Simulation summary

| Compound | Space group | Theory | Density [g/cm³] | Signed distance to the hull of all other phases (positive above) [meV atom⁻¹] | Cohesive energy (E_coh) [eV atom⁻¹] |
|---|---|---|---|---|---|
| SnSi₂O₅ | P1̄ | r²SCAN+rVV10 | 3.80 | 93 | 5.98 |